Computed values

We ran DFT (r2SCAN) on monoclinic BaVO2(AsO4) [P21/c, #14] (T = 300 K) and found that its lattice thermal conductivity within one 100 nm grain (a) is 0.95 W/(m K), its lattice thermal conductivity within one 100 nm grain (b) is 1.5 W/(m K) and its lattice thermal conductivity within one 100 nm grain (c) is 1.6 W/(m K). When monoclinic Fe2C2N3H3F5 [C2/c, #15] is calculated with DFT (r2SCAN), the shear modulus is 26.3 GPa, the Young's modulus is 69.0 GPa, the Poisson ratio is 0.31, the density is 2.85 g/cm³, the hydrostatic bulk modulus is 59.7 GPa and the universal anisotropy index is 0.68. We ran r2SCAN+rVV10 with HSE06 band edges on InGaO3(10-12) (P63/mmc) covered by K2O(110) (Fm-3m) and found that its valence offset (film less substrate) is 2.72 eV and its conduction offset (film less substrate) is 2.64 eV. When F_S in tetragonal BaS3 [P-421m, #113] (Wyckoff 4e, x = 0.18, y = 0.68, z = 0.48) is calculated with r2SCAN+rVV10 with HSE06 band edges, the transition level above valence band (0/-1) is 0.87 eV and the transition level below conduction band (0/-1) is 1.60 eV. When monoclinic SrNb2O6 [P21/c, #14] is calculated with r2SCANh, the electronic permittivity is 4.46, the lowest optical vibration at Γ is 83 cm⁻¹ and the highest vibration at Γ, with the longitudinal shift is 908 cm⁻¹. We ran hybrid DFT (HSE06) on amorphous As16Ge14Si11Se59 (remark: a learned potential made the glass) and found that its calculated gap without tail states is 2.335 eV. We ran DFT (PBEsol) on rhombohedral Nb2Ru3Co [R-3m, #166] (using the Nb2Fe3Co cell parameters) and found that its lowest optical phonon at the zone centre (negative if imaginary) is -150.2 cm⁻¹. When La3Ge2S8Cl [C2/c] is calculated with DFT (r2SCAN), the electrons per atom (filled shells, La 5d) is 1.6, the electrons per atom (filled shells, La 4f) is 0.2, the band centre from the valence band top (filled shells, La 4f) is -1.37 eV, the electrons per atom (filled shells, Ge 4s) is 1.2, the band centre from the valence band top (filled shells, Ge 4s) is -9.83 eV and the electrons per atom (filled shells, Ge 4p) is 2.2. When the (110) facet of tetragonal La5Ag4Al [P4/mmm, #123] (10.6 Å thick) is calculated with DFT (r2SCAN), the work function is 2.83 eV. When orthorhombic BaCa2Rh [Cmcm, #63] is calculated with DFT (r2SCAN), the bulk modulus is 21 GPa. When Sc6RuZn5 [Cmmm] is calculated with DFT (r2SCAN), the states at the Fermi level is 0.65 per eV per atom. When a neutral Sr vacancy in SrAl2(PO4)2F2 [P212121] (Sr-rich) is calculated with DFT (r2SCAN), the unrelaxed formation energy is 12.14 eV and the change of net moment is 2 μB. When the (201) facet of orthorhombic MnFeGa [Pnma, #62] is calculated with DFT (r2SCAN), the surface energy is 1.69 J/m². When monoclinic Li3Sm2DySe6 [C2/m, #12] is calculated with r2SCAN shifted to the HSE06 gap (remark: 4f levels left out), the calculated onset above band gap is 1.08 eV, the onset of direct absorption at 10 per μm is 3.38 eV, the direct absorption at 589 nm is 0.00 per μm and the efficiency of an ideal solar cell 0.5 μm thick by direct absorption is 1.5 %. We ran hybrid DFT (HSE06) on tetragonal SmCuP2 [I4/mmm, #139] and found that its undoped Seebeck coefficient with scattering by density of states (300 K) is -6 μV/K, its undoped Seebeck coefficient with scattering by density of states (600 K) is -16 μV/K and its undoped Seebeck coefficient with scattering by density of states (900 K) is -25 μV/K. When cubic Ba3BiO [Pm-3m, #221] (+1% biaxial strain parallel to (111)) is calculated with WC, the volume is 31.6 Å³ per atom. When orthorhombic NiPt3 [Pmm2, #25] is calculated with hybrid DFT (HSE06), the calculated band gap is 0.00 eV. We ran hybrid DFT (HSE06) on Eu2Fe(BO3)2 [C2/m] and found that its calculated least direct gap is 1.82 eV. When monoclinic C12H24Br2CaN6O7 [C2, #5] is calculated with DFT (r2SCAN), the powder d is 0.32 pm/V, the largest d with pump and harmonic polarised alike is 0.58 pm/V and the Miller ratio is 0.080 pm/V. When monoclinic Eu2GaI [P21/m, #11] is calculated with r2SCAN+rVV10, the plasma frequency is 1.22 eV, the rms Fermi velocity is 1.95 ×10⁵ m/s, the resistivity times mean free path is 73.3 ×10⁻¹⁶ Ω m², the lowest plasma frequency is 0.28 eV, the highest plasma frequency is 1.77 eV and the resistivity times mean free path along best axis is 39.9 ×10⁻¹⁶ Ω m². We ran r2SCAN+SOC on S_N (site 1 of 5) in monoclinic Ta5WCN5 [Pm, #6] (on 1 of 10 sublattice sites) and found that its density of states within about 0.4 eV of the Fermi level is 0.228 states/eV per atom. We ran r2SCAN+rVV10 with HSE06 band edges on F_Te in monoclinic AgCuGa2Te2Se2 [C2, #5] and found that its transition level above valence band (+1/-1) is 0.48 eV and its transition level below conduction band (+1/-1) is 0.71 eV. When tetragonal La5Ag3 [P4/mmm, #123] is calculated with DFT (r2SCAN), the log moment slope with log volume is 1.09 and the hydrostatic bulk modulus is 39.2 GPa. We ran DFT (r2SCAN) on tetragonal La2Zn3Ga4Al [P-4m2, #115] and found that its resistivity times mean free path along worst axis is 46.4 ×10⁻¹⁶ Ω m².